First-principles data

| Compound | Symmetry | System | Theory | Remark | Result |
|---|---|---|---|---|---|
| EuAl<sub>2</sub>Se<sub>4</sub> | No. 66 | - | r²SCAN+rVV10 | - | computed E<sub>g</sub> (direct) 1.12 eV |
| Sn<sub>4</sub>H<sub>8</sub>N<sub>2</sub>S<sub>2</sub> | No. 15 | - | rVV10 | - | computed bandgap 1.1 eV |
| Ti<sub>4</sub>SiN<sub>3</sub> | No. 194 | - | r²SCAN with the coupling to phonons | - | γ (r2SCAN) 12.99 mJ/(mol K²) |
| WRu3 | Pmmn | - | r2SCAN meta-GGA | - | Drude plasma frequency 5.41 eV; √⟨v_F²⟩ 3.96 ×10⁵ m/s; ρλ 7.32 ×10⁻¹⁶ Ω m²; smallest intraband plasma frequency 4.49 eV; ω<sub>p</sub>,max 6.59 eV; resistivity scaling figure of merit ρλ for the best axis 4.85 ×10⁻¹⁶ Ω m² |
| MnOs<sub>2</sub>O<sub>8</sub> | No. 2 | - | r²SCAN+rVV10 | - | V<sub>zz</sub> at the Mn nucleus 1.33 ×10²¹ V/m²; size of the Mn NMR quadrupolar coupling C<sub>Q</sub> 10.6 MHz; highest-frequency Mn NQR line 3.12 MHz |
| ZrPTe | No. 71 | - | r2SCAN meta-GGA | - | bulk modulus K 74 GPa |
| CaFePuO<sub>6</sub> | No. 163 | - | r²SCAN+U | - | absolute local spin moment on Fe including SOC 3.96 Bohr magnetons; absolute local spin moment on Pu including SOC 1.16 Bohr magnetons; net spin moment with SOC 5.95 μB per formula unit |
| pyrite-type rhodium ditelluride | - | - | Meep, on r²SCAN | - | wire-grid PER at 193 nm 23.1 dB; WGP transmission T (λ = 193 nm) 28 % |
| RbCdBiI<sub>6</sub> | No. 149 | pressure: 4.5 GPa | r2SCAN meta-GGA | without LO-TO splitting | highest-frequency Γ mode without LO–TO splitting 149 cm^-1 |
| Li<sub>2</sub>PbGeCl<sub>6</sub> | No. 146 | Ni at the Li position (site 1 of 2), sublattice concentration 1/6 | LDA+U | - | total spin magnetic moment of the cell 1 Bohr magnetons; largest single-site spin moment (m<sub>max</sub>) 1.014 Bohr magnetons |
| YScCu<sub>2</sub>As<sub>4</sub> | No. 99 | - | r2SCAN meta-GGA | - | E<sub>f</sub> -0.9 eV per atom |
| La<sub>4</sub>RhPd<sub>3</sub> | No. 25 | - | r2SCAN meta-GGA | - | Drude plasma frequency 4.12 eV; √⟨v_F²⟩ 5.06 ×10⁵ m/s; ρλ 15.4 ×10⁻¹⁶ Ω m²; smallest intraband plasma frequency 3.40 eV; ω<sub>p</sub>,max 4.60 eV; resistivity scaling figure of merit ρλ for the best axis 12.4 ×10⁻¹⁶ Ω m² |